Computed values

| crystal | space group | case | method | calculated band gap [eV] | experimental value |
|---|---|---|---|---|---|
| AgGaS<sub>2</sub> | P3m1 | - | GW (G0W0 from HSE06) | 2.08 | AgGaS2 (I-42d): band gap = 2.7 eV |
| S | R-3 | - | r2SCAN+rVV10 | 2.10 | S (native sulfur, Fddd): band gap = 2.6 eV (approximate) |
| C15 TaV2 | Fd-3m | - | hybrid DFT (HSE06) | 0.00 | band gap = 0 eV (C-15, a metal, no gap) |
| CaLaMo<sub>2</sub>O<sub>6</sub> | Pm | - | hybrid DFT (HSE06) | 1.32 | - |
| Al<sub>3</sub>GaSb<sub>2</sub>Bi<sub>2</sub> | Fmm2 | - | CAM-B3LYP+SOC | 2.39 | - |
| C<sub>9</sub>H<sub>8</sub>N<sub>2</sub>O<sub>6</sub> | P-1 | - | hybrid DFT (HSE06) | 2.99 | - |
| CoCrO<sub>4</sub> | Cmcm | - | GW (G0W0 from r2SCAN) | 1.86 | - |
| C<sub>12</sub>H<sub>8</sub>N<sub>2</sub>O<sub>9</sub>P<sub>2</sub>VZn<sub>2</sub> | P-1 | - | hybrid DFT (HSE06) | 3.28 | - |
| KLiRuBr<sub>6</sub> | P312 | - | r2SCAN+rVV10 | 0.36 | - |
| PtSeTe | P2<sub>1</sub>/m | - | hybrid DFT (HSE06) | 0.00 | - |
| Zn<sub>2</sub>Co<sub>3</sub>O<sub>8</sub> | P6<sub>3</sub>mc | - | hybrid DFT (HSE06) | 2.32 | - |
| EuNpO<sub>4</sub>(OH)·H<sub>2</sub>O | P-1 | - | hybrid DFT (HSE06) | 2.50 | - |
| Ba3Ag4As4 | Immm | - | DFT (r2SCAN) | 0.00 | - |
| Ti<sub>3</sub>Ta<sub>6</sub>Mo<sub>2</sub>W | Immm | - | hybrid DFT (HSE06) | 0.00 | - |
| Rb<sub>5</sub>RuO<sub>4</sub>F<sub>2</sub> | Amm2 | - | hybrid DFT (HSE06) | 1.80 | - |
| Y<sub>2</sub>Ag<sub>2</sub>Se<sub>3</sub>S | Cm | at 8 GPa | mBEEF | 1.94 | - |